bcc cesium | MS2 | volume of the unit cell (2 atoms) 241.2 Å³
La$_{4}$NiO$_{8}$ (Cmmm) | r²SCAN+U+rVV10 | volume of the unit cell (Z = 2) 354.4 Å³